{"formula": "Ga₀.₉₃₇₅Al₀.₀₆₂₅N/AlN heterojunction, coherently strained to (0001)-oriented AlN", "xc": "HSE06 + SOC", "conduction band lineup (AlN measured from Ga0.9375Al0.0625N) [eV]": 1.345, "calculated bandgap of Ga0.9375Al0.0625N [eV]": 3.453, "calculated bandgap of AlN [eV]": 5.636}
{"formula": "In0.125Al0.0625Ga0.8125As/Al0.4375Ga0.5625As0.75Sb0.25 on GaAs(001)", "xc": "HSE06 + SOC", "conduction band lineup (Al₀.₄₃₇₅Ga₀.₅₆₂₅As₀.₇₅Sb₀.₂₅ measured from In₀.₁₂₅Al₀.₀₆₂₅Ga₀.₈₁₂₅As) [eV]": 0.414, "valence band lineup (In₀.₁₂₅Al₀.₀₆₂₅Ga₀.₈₁₂₅As measured from Al₀.₄₃₇₅Ga₀.₅₆₂₅As₀.₇₅Sb₀.₂₅) [eV]": -0.149, "calculated bandgap of In₀.₁₂₅Al₀.₀₆₂₅Ga₀.₈₁₂₅As [eV]": 1.19, "calculated bandgap of Al₀.₄₃₇₅Ga₀.₅₆₂₅As₀.₇₅Sb₀.₂₅ [eV]": 1.45}
{"formula": "BaTiO₃/BiGaO₃ heterojunction, coherently strained to (001)-oriented BiGaO₃", "xc": "a dielectric-dependent hybrid + SOC", "remark": "this method failed a lab check: barrier for electrons", "conduction band lineup (BiGaO₃ measured from BaTiO₃) [eV]": 0.939}
{"formula": "GaSb/In₀.₅₆₂₅Ga₀.₄₃₇₅As₀.₆₂₅Sb₀.₃₇₅ heterojunction, coherently strained to (001)-oriented GaSb", "xc": "HSE06 + SOC", "conduction band lineup (In₀.₅₆₂₅Ga₀.₄₃₇₅As₀.₆₂₅Sb₀.₃₇₅ measured from GaSb) [eV]": -0.630, "valence band lineup (GaSb measured from In₀.₅₆₂₅Ga₀.₄₃₇₅As₀.₆₂₅Sb₀.₃₇₅) [eV]": 0.233, "calculated bandgap of GaSb [eV]": 0.589, "calculated bandgap of In₀.₅₆₂₅Ga₀.₄₃₇₅As₀.₆₂₅Sb₀.₃₇₅ [eV]": 0.192}